Calculated properties

magnesium aluminum oxide spinel, -1% uniaxial deformation along [001] / HSE06@PBE / calculated E_g 7.1 eV
GaAlSb2 (space group Pmc21, No. 26), (010) surface plane, film 15.2 angstroms in thickness / PBE+D3(BJ) / calculated E_g 0.7 eV
Na2CrN2 (space group I212121) / r²SCAN+rVV10 / calculated E_g 0.0 eV
NaInSe2 (space group I4/mcm, No. 140) / HSE06@PBE / calculated E_g 2.1 eV
zinc gallate spinel / PBE / calculated E_g 2.6 eV
sodium azide (space group Cm, No. 8) / HSE06 / calculated E_g 4.8 eV
Sr2HfGeO6 (space group I4/m, No. 87) / HSE06 / calculated E_g 6.4 eV
K3PdF5 (space group C2/m) / HSE06 / calculated E_g 3.6 eV
vanadium dioxyfluoride (space group P32, No. 145) / r²SCAN+U / calculated E_g 2.5 eV
Cs2CaI4 (space group I4/mmm, No. 139) / HSE06 / calculated E_g 4.8 eV
zinc-blende SiGe, (001)-plane biaxial strain: -2.4% / GW (G₀W₀@PBE) / calculated E_g 0.8 eV [experimental value: Si0.5Ge0.5 (alloy, amorphous): optical gap 1.45 eV (film, hydrogenated a-Si,Ge:H, about 50 at.% Ge, glow discharge, Tauc plot)]
Ti3Be2C2N2 (space group R-3m, No. 166) / r²SCAN / calculated E_g 0.0 eV